Task: estimate the r²SCAN result for V5W2Cr (I4/mmm, no. 139) (P = 6 GPa).
Answer: relative volume change -2.424 %

Task: estimate the r2SCAN+rVV10 result for LaPtSb (F-43m, no. 216).
Answer: energy offset between the first and second valence bands 0.00 eV

Q: What does r²SCAN give for ZnMnSeS (R3m, no. 160)?
A: The energy separation to the next valence band of the same spin is 0.14 eV.

Task: estimate the PET-MAD-S 1.6+D3(BJ) (machine-learned potential) result for HfTi2S6 (P-31m, no. 162) ((0001)-plane biaxial strain: -1%) (remark: without LO-TO splitting).
Answer: highest phonon wavenumber at q = 0 (without LO–TO splitting) 384 1/cm